DFT results

Within DFT-r2SCAN, Hf2ZrNbN (space group P4/mmm) is found to have a mean Bader basin volume (Hf) of 17.1 Å³, a mean Bader basin volume (Zr) of 16.1 Å³, a mean Bader basin volume (Nb) of 26.9 Å³ and a mean Bader basin volume (N) of 11.7 Å³.
Within r²SCAN+rVV10, C<sub>8</sub>H<sub>12</sub>Cl<sub>4</sub>N<sub>4</sub>S<sub>2</sub>Zn (space group P-1, No. 2) is found to have an energy of formation of -0.34 eV per atom.
RbHgF (space group P4/nmm) was studied in r²SCAN+rVV10, where its mean electron mass equals 0.21 electron masses.
Within DFT-HSE06, a F atom occupying an O lattice site paired with a vacancy on the O sublattice (FO–VO) in cubic scandium oxide is found to have a metastable transition level above valence band (-2/-3) of 5.56 eV and a metastable transition level below conduction band (-2/-3) of 0.14 eV.
Within r²SCAN+rVV10, BaTe6 (space group P21/m) is found to have a states at the Fermi level per eV per atom of its element (Ba 5d) of 0.045, a states at the Fermi level per eV per atom of its element (Te 5s) of 0.012 and a states at the Fermi level per eV per atom of its element (Te 5p) of 0.28.
MgAl2O4 (space group Cm) was studied in DFT-HSE06, where its calculated least direct gap equals 6.52 eV and its calculated band gap with spin-orbit coupling equals 6.47 eV.
Ba<sub>2</sub>Ag<sub>2</sub>NiO<sub>2</sub>Se<sub>2</sub> (space group I4/mmm, No. 139) was studied in DFT-HSE06, where its calculated least direct gap equals 1.52 eV.
Within DFT-r2SCAN, intermetallic Zr<sub>2</sub>Zn<sub>16</sub>Ga (space group R3m, No. 160) is found to have an electrons per atom (filled shells, Ga 4p) of 3.5 and a band centre from the Fermi level (filled shells, Ga 4p) of -3.98 eV.
Sr2CaPt4Ga3 (space group P-4m2) was studied in DFT-r2SCAN, where its field gradient Vzz (Sr) equals 2.50 ×10²¹ V/m², its field gradient's asymmetry (Sr) equals 0.95, its quadrupole coupling size (Sr) equals 18.5 MHz, its highest NQR line (Sr) equals 2.84 MHz, its field gradient Vzz (Ca) equals 2.58 ×10²¹ V/m² and its field gradient's asymmetry (Ca) equals 0.00.
La<sub>2</sub>MgGaSe<sub>5</sub> (lanthanum magnesium gallium selenide) (space group Cmc2<sub>1</sub>, No. 36) was studied in r²SCAN+rVV10, where its nearest neighbours (Ga–Se) equals 2.41 Å, its nearest neighbours (Mg–Se) equals 2.64 Å and its nearest neighbours (La–Se) equals 3.04 Å.
Within SOGGA, Ba3N2 (space group P-3m1) is found to have a density of states within about 0.2 eV of the Fermi level of 0.599 states/eV per atom.
Within r²SCAN+rVV10, Ba<sub>4</sub>OS<sub>3</sub> (space group Pmm2, No. 25) is found to have a mean electron mass of 0.47 electron masses.
Within vdW-DF-C09, MgFeCr3AlO8 (space group R3m) (remark: not the ground state) is found to have a density of states within about 0.4 eV of the Fermi level of 0.227 states/eV per atom, a spin polarisation near the Fermi level of -83.08 % and a largest spin moment on one atom of 3.576 μB.
The (011) surface of V2O3 (space group Iba2) (ending in VO2 over V2O2, from the bulk band edges) was studied in DFT-HSE06, where its surface ionization energy equals 5.13 eV.
Zr6GaTe2 (space group P-62m) was studied in DFT-r2SCAN, where its energy of formation equals -0.69 eV per atom.
Within r²SCAN+rVV10, the (103) surface of intermetallic BaAu<sub>2</sub>Bi<sub>2</sub> (space group P2<sub>1</sub>/m, No. 11) (remark: perhaps lowered by a distortion) is found to have a surface energy of 0.66 J/m².